Simulation summary

## Bi2Sr4O (I4mm)
r2SCAN+rVV10 and r2SCAN results
mean longitudinal polar phonon: 20 meV

## Ba2CsIO6 (R-3)
r2SCAN meta-GGA results
electron mass (in the ab plane): 0.58 m_e
electron mass (along c): 0.77 m_e

## laurionite-type PbOHI
r2SCAN meta-GGA results
mean electron mass: 0.66 m_e

## F-43m TaRuSb(110) deposited on I-42d CuInS2(110)
r2SCAN+rVV10 with HSE06 band edges results
valence offset (film less substrate): 0.235 eV
conduction offset (film less substrate): 0.294 eV